1. Ag4F6Mg (P4/mnc, tetragonal): r2SCAN unit-cell volume (22 atoms) 305.4 Å³, volume per atom 13.88 Å³
2. Be2Br3Cl (Cm, monoclinic): r2SCAN+D3(BJ) unit-cell volume 304.9 Å³, number of formula units Z 2, volume per atom 25.41 Å³
3. BaPd2Sb2 (I4/mmm, tetragonal): r2SCAN unit-cell volume 250.0 Å³, number of formula units Z 2, volume per atom 25.00 Å³
4. Mn2PdNi3 (P2/m): r2SCAN unit-cell volume 74.49 Å³, number of formula units Z 1
5. AlGaTe4 (Cm, monoclinic): HSE06+D3 unit-cell volume 354.4 Å³, number of formula units Z 2
6. 2H-WSe2 (P63/mmc): r2SCAN+D3(BJ) unit-cell volume (6 atoms) 123.1 Å³
7. BaMoO4 (P2_1/m, monoclinic): PET-MAD-S 1.6 (machine-learned potential) unit-cell volume (Z = 2) 206.6 Å³
8. MoTe2 (P-62c, hexagonal): r2SCAN+D4 unit-cell volume 1141 Å³, number of atoms in the cell 42